formula & space group & method & result & experimental value \\
\hline
Fe4O(BO3)3 & P3 & r2SCAN+U & net magnetization 0.06 Bohr magnetons per atom & - \\
β-BiAsO4 & - & r²SCAN & crystal density 7.61 g/cm^3; energy above the convex hull of competing phases -136 meV/atom; E_coh per atom 4.18 eV per atom & density 7.64 g/cm³ (tetrarooseveltite, scheelite type, from X-ray cell) \\